DFT results

Crystal & Symmetry & Case & Functional & Remark & Result & experiment \\
\hline
Mg2SnGeP4 & I-4 & - & DFT (r2SCAN) & - & √⟨u²⟩ per Cartesian component for Mg at 0 K 0.060 Å; √⟨u²⟩ per Cartesian component for Sn at 0 K 0.038 Å; √⟨u²⟩ per Cartesian component for Ge at 0 K 0.041 Å; √⟨u²⟩ per Cartesian component for P at 0 K 0.051 Å & - \\
C16H20MnN2O18 & P-1 & - & r2SCAN+U+rVV10 & - & electron density-of-states effective mass 11 m0; electron effective density of states (Nc) at room temperature 8.9e+20 cm⁻³; CB1–CB2 separation within the CBM spin channel 0.01 eV; energy of the opposite-spin conduction band minimum above the CBM 0.01 eV; mh* 25 m0; effective hole mass for density of states calculations 10 m0 & - \\
KCaFeBr5 & C2/c & - & r2SCAN+U+rVV10 & - & minimum Fe–Br interatomic distance 2.46 Å; minimum Ca–Br interatomic distance 2.78 Å; minimum K–Br interatomic distance 3.20 Å & - \\
double perovskite Sr2LuBiO6 & - & - & hybrid DFT (HSE06) & - & calculated Eg 3.77 eV & - \\
cinnabar-type mercury(II) selenide & P3221 & - & r2SCAN+rVV10 and r2SCAN & signs depend on the cell's orientation & d11 coefficient 29.0 pC/N; d14 coefficient -53.3 pC/N & - \\
cubic lead(II) titanate & - & - & DFT (r2SCAN) & - & mass density 8.26 g/cm³; ΔE vs. competing phases 30 meV atom⁻¹; cohesive energy Ec 5.72 eV/atom & PbTiO3 (tetragonal, P4mm): density = 7.94 g/cm³ (calculated from crystal structure) \\
Cu2ZnSi0.333Ge0.667Te4 & I-42m & random solid solution & hybrid DFT (HSE06) & - & calculated band gap including spin-orbit coupling 0.42 eV; calculated Eg (direct) 0.69 eV; calculated bowing constant of the band gap 0.21 eV & - \\
monoclinic hafnium(IV) oxide & - & complex formed by a F substitutional on O and a Ca substitutional on Hf & DFT (r2SCAN) & - & metastable acceptor ionization energy (1-/0) 0.04 eV & - \\